Simulation summary

Ti4NiIr [P4/mmm]
functional: r2SCAN
Ti–Ni nearest-neighbor distance: 2.62 Å
Ti–Ir nearest-neighbor distance: 2.68 Å

(NH4)2TcCl6 [Fm-3m]
functional: r2SCAN+rVV10
N–H nearest-neighbor distance: 1.03 Å
Tc–Cl nearest-neighbor distance: 2.36 Å

Sc2ZrNi3 [Cmmm]
functional: r2SCAN
Zr–Ni nearest-neighbor distance: 2.66 Å
Sc–Ni nearest-neighbor distance: 2.74 Å

Fr2WBr6 [Fm-3m]
functional: r2SCAN+U+rVV10
W–Br nearest-neighbor distance: 2.56 Å
Fr–Br nearest-neighbor distance: 3.82 Å

Y6RhBi2 [P-62m]
functional: r2SCAN+rVV10
Y–Rh nearest-neighbor distance: 2.88 Å
Y–Bi nearest-neighbor distance: 3.26 Å

Mg3GaSn4 [Pmmm]
functional: r2SCAN
Ga–Sn nearest-neighbor distance: 3.12 Å
Mg–Sn nearest-neighbor distance: 3.12 Å

monoclinic tungstia [P2_1/c]
functional: r2SCAN
W–O nearest-neighbor distance: 1.76 Å

C13H14BrN3O2 [P-1]
functional: r2SCAN+rVV10
H–N nearest-neighbor distance: 1.01 Å
C–H nearest-neighbor distance: 1.08 Å
C–O nearest-neighbor distance: 1.22 Å
C–N nearest-neighbor distance: 1.33 Å
distance between nearest carbon atoms: 1.38 Å
C–Br nearest-neighbor distance: 1.91 Å

Pb3MnCl8 [C222]
functional: r2SCAN+U+rVV10
Mn–Cl nearest-neighbor distance: 2.54 Å
Pb–Cl nearest-neighbor distance: 2.84 Å

Fr3OAt [P6_3/mmc]
functional: r2SCAN+rVV10
Fr–O nearest-neighbor distance: 2.88 Å
Fr–At nearest-neighbor distance: 4.13 Å

Ca2LaPd2 [P21/m]
functional: r2SCAN
distance between nearest palladium atoms: 2.87 Å
La–Pd nearest-neighbor distance: 2.94 Å
Ca–Pd nearest-neighbor distance: 3.00 Å

Li2PbTiO4 [Pmn2_1]
functional: r2SCAN
Ti–O nearest-neighbor distance: 1.81 Å
Li–O nearest-neighbor distance: 1.95 Å
Pb–O nearest-neighbor distance: 2.35 Å

FrPb(CO3)F [P-6m2]
functional: r2SCAN
C–O nearest-neighbor distance: 1.29 Å
Pb–F nearest-neighbor distance: 2.53 Å
Fr–O nearest-neighbor distance: 3.14 Å

Mn2Ni9Bi [P4/mmm]
functional: r2SCAN
distance between nearest nickel atoms: 2.48 Å
Mn–Ni nearest-neighbor distance: 2.49 Å
Ni–Bi nearest-neighbor distance: 2.58 Å

Na2GeOS2 [Cmc2_1]
functional: r2SCAN
Ge–O nearest-neighbor distance: 1.82 Å
Ge–S nearest-neighbor distance: 2.16 Å
Na–O nearest-neighbor distance: 2.48 Å

AgFeCl3 [C2/m]
functional: r2SCAN+U+rVV10
Fe–Cl nearest-neighbor distance: 2.38 Å
Ag–Cl nearest-neighbor distance: 2.55 Å

Mo2Ga2C [P6_3/mmc]
functional: r2SCAN
Mo–C nearest-neighbor distance: 2.11 Å
distance between nearest gallium atoms: 2.45 Å

Hf4InAsN2 [P-6m2]
functional: r2SCAN
Hf–N nearest-neighbor distance: 2.26 Å
Hf–As nearest-neighbor distance: 2.67 Å
Hf–In nearest-neighbor distance: 3.08 Å

NbPd9Sn2 [P4/mmm]
functional: r2SCAN
Nb–Pd nearest-neighbor distance: 2.75 Å
distance between nearest palladium atoms: 2.75 Å
Pd–Sn nearest-neighbor distance: 2.80 Å

Cs2K5O2Cl3 [I4/mmm]
functional: r2SCAN+rVV10
K–O nearest-neighbor distance: 2.56 Å
Cs–O nearest-neighbor distance: 2.68 Å
K–Cl nearest-neighbor distance: 3.32 Å

K5O2Cl [I4/mcm]
functional: r2SCAN
K–O nearest-neighbor distance: 2.55 Å
K–Cl nearest-neighbor distance: 3.36 Å

In12Sn3Sb [P4/mmm]
functional: r2SCAN
distance between nearest indium atoms: 3.14 Å
In–Sb nearest-neighbor distance: 3.14 Å
In–Sn nearest-neighbor distance: 3.14 Å

ScFe3Ge2 [P6_3/mmc]
functional: r2SCAN
Fe–Ge nearest-neighbor distance: 2.39 Å
distance between nearest iron atoms: 2.48 Å
Sc–Ge nearest-neighbor distance: 2.83 Å

MnRh6Ga [P4/mmm]
functional: r2SCAN
Mn–Rh nearest-neighbor distance: 2.68 Å
distance between nearest rhodium atoms: 2.68 Å
Rh–Ga nearest-neighbor distance: 2.69 Å

SrCaGa2Si2 [P6_3/mmc]
functional: r2SCAN
Ga–Si nearest-neighbor distance: 2.40 Å
Ca–Si nearest-neighbor distance: 3.17 Å
Sr–Ga nearest-neighbor distance: 3.29 Å

LaMo6S8 [R-3]
functional: r2SCAN
Mo–S nearest-neighbor distance: 2.40 Å
La–S nearest-neighbor distance: 2.82 Å

Ti3ReRh2 [P4/mmm]
functional: r2SCAN
Ti–Rh nearest-neighbor distance: 2.65 Å
Ti–Re nearest-neighbor distance: 2.66 Å

Cs2CuMnBr6 [P4/nmm]
functional: r2SCAN+U+rVV10
Cu–Br nearest-neighbor distance: 2.47 Å
Mn–Br nearest-neighbor distance: 2.53 Å
Cs–Br nearest-neighbor distance: 3.69 Å

TiNbRu2 [P4/mmm]
functional: r2SCAN
Ti–Ru nearest-neighbor distance: 2.65 Å
Nb–Ru nearest-neighbor distance: 2.74 Å

SrMg4Ge3 [P4/mmm]
functional: r2SCAN
distance between nearest germanium atoms: 2.55 Å
Mg–Ge nearest-neighbor distance: 2.73 Å
Sr–Ge nearest-neighbor distance: 3.45 Å

TmNiSn [Pnma]
functional: r2SCAN
Ni–Sn nearest-neighbor distance: 2.56 Å
Tm–Ni nearest-neighbor distance: 2.95 Å

Ca4Ag [I-42d]
functional: r2SCAN
Ca–Ag nearest-neighbor distance: 2.99 Å